At the r²SCAN level, Ga2Ge2O7 (#14) shows a unit cell volume of 264.2 Å³ and a number of atoms in the cell of 22. According to GGA-PBEsol, TiIrFeGe (#119) has a unit cell volume (Z = 2) of 104.9 Å³. At the r²SCAN level, Li2CaMgF6 (#4) shows a unit cell volume (Z = 2) of 221.0 Å³. At the r²SCAN level, hexagonal Ta5Si3 (P63/mcm) shows a volume of the unit cell (16 atoms) of 255.6 Å³. According to PET-OMat-S (machine-learned potential), CuAgO (#63) has a cell volume (Z = 4) of 169.8 Å³. At the MACE-MPA-0 (machine-learned potential) level, Cd4MgO5 (I4/m) shows a unit cell volume of 257.1 Å³ and a number of atoms in the cell of 20. At the r²SCAN level, MgHf2OsIr2 (#123) shows a conventional cell volume (Z = 1) of 98.82 Å³. At the r²SCAN level, MoAl5 (#150) shows a unit cell volume of 908.6 Å³, a number of atoms in the cell of 60 and a volume per atom of 15.14 Å³.